{"formula": "MgAl₂C₂ (0001) on tetragonal BaTiO₃ (100)", "xc": "r²SCAN+rVV10", "work of separation [J/m²]": 2.05, "shortest distance across [Å]": 1.84, "interface dipole [eV]": -0.499}